Measurements on Cu1 In1 S2 (I-42d) find a band gap of 1.53 eV (bulk). At the HSE06 level, Cu1 In1 S2 (P3m1) shows a theoretical band gap of 0.00 eV.
At the r2SCAN level, Ge2 N8 Si3 Zr1 (Pm) shows a volume of 12.1 Å³/atom.
At the r2SCAN level, La5 O24 Y11 (P1) shows a nearest neighbours (Y–O) of 2.25 Å and a nearest neighbours (La–O) of 2.34 Å.
At the r2SCAN+rVV10 level, B2 Ba1 Se4 (Cc) shows a highest phonon frequency of 792 cm-1, a highest longitudinal phonon frequency at gamma of 792 cm-1, a mean phonon frequency of 266 cm-1, a Debye temperature of the mean phonon frequency of 510 K, a widest phonon gap of 165 cm-1 and a zero point energy of 49.5 meV/atom.